Calculated properties

alpha-CdSO4 [Pmn21]
functional: r²SCAN
unit-cell volume (12 atoms): 146.9 Å³

Ti₃Co₂Cu₃ [P6̄2m]
functional: r2SCAN+rVV10
cell volume V (Z = 1): 104.6 Å³
volume per atom: 13.08 Å³

vanadium phosphorus trisulfide [R3̄]
functional: r2SCAN+rVV10
volume of the unit cell (hexagonal axes): 576.3 Å³
number of formula units Z: 6

LaTh3CN3 [Pm-3m]
functional: HSE
unit cell volume: 143.1 Å³
number of atoms in the cell: 8
volume per atom: 17.89 Å³